| Crystal | Symmetry | System | Method | Remark | Result |
|---|---|---|---|---|---|
| CdGa4As4S | R3m | Li on Cd's site | r2SCAN with HSE06 band edges | - | acceptor ionization energy (-/0) 0.04 eV; (-/0) thermodynamic transition level below the conduction band edge 1.20 eV |
| orthorhombic CuScHfSe₄ (copper scandium hafnium selenide) | Imma | Se-site F, Wyckoff position 8i (0.24, 0.25, 0.01) | HSE06 hybrid DFT | further charges may be stable | (0/+) thermodynamic transition level above the valence band edge 0.59 eV; donor ionization energy (0/+) 0.00 eV |
| bixbyite In2O3 | Ia-3 | Mg on In's site next to interstitial F | r2SCAN meta-GGA | Mg_In–F_i(0) can rearrange into a lower defect; Mg_In–F_i can rearrange into a lower defect | acceptor ionization energy (-/0) 1.22 eV |
| Ba2GaGeN | P21/m | B on Ge's site | r2SCAN+rVV10 with HSE06 band edges | - | acceptor ionization energy (-/0) 0.35 eV; (-/0) thermodynamic transition level below the conduction band edge 0.03 eV |
| hexagonal Er₃CuSnS₇ (erbium copper tin sulfide) | P6₃ | Sn-on-Er antisite defect | HSE06 hybrid DFT | further charges may be stable; 4f levels left out | (-/+) thermodynamic transition level above the valence band edge 0.71 eV; (-/+) thermodynamic transition level below the conduction band edge 1.77 eV |
| monoclinic CuSi₂P₃ | Cc | P-site C, Wyck. 4a, frac. coords. 0.12 0.25 0.88 | r2SCAN with HSE06 band edges | - | acceptor ionization energy (-/0) 0.05 eV; (-/0) thermodynamic transition level below the conduction band edge 0.93 eV |
| YSc2N3 | P-3m1 | Mg on Y's site | DD-RSH-CAM | - | acceptor ionization energy (-/0) 0.00 eV; (-/0) thermodynamic transition level below the conduction band edge 0.92 eV |
| monoclinic HfO2 | P21/c | Au on Hf's site | DD-RSH-CAM | - | (-/+) thermodynamic transition level above the valence band edge 1.75 eV; (-/+) thermodynamic transition level below the conduction band edge 5.12 eV; (2-/-) thermodynamic transition level above the valence band edge 3.66 eV; (2-/-) thermodynamic transition level below the conduction band edge 3.21 eV; (3-/2-) thermodynamic transition level above the valence band edge 4.37 eV; (3-/2-) thermodynamic transition level below the conduction band edge 2.49 eV |